First-principles data

MgRu intermetallic (P4/mmm) was studied in DFT (r2SCAN) (remark: the magnetic order is undecided), where its net magnetic moment equals 0.00 μB/formula unit.